| Formula | Space group | Functional | Result |
|---|---|---|---|
| InHf2(PO4)3 | R-3c | r2SCAN meta-GGA | electron mass (in the ab plane) 2.6 m_e; electron mass (along c) 4.2 m_e |
| monoclinic manganese metastannate | No. 15 | r2SCAN+U | sizes of spin moments (with spin-orbit coupling, Mn) 4.16 μB |